Task: estimate the DFT-r2SCAN result for monoclinic Sc8O7 [P2/c].
Answer: total magnetic moment 0.00 μB/formula unit

Task: estimate the r2SCAN+U result for trigonal NiCoF6 [P-31c].
Answer: total magnetic moment 3.00 μB/formula unit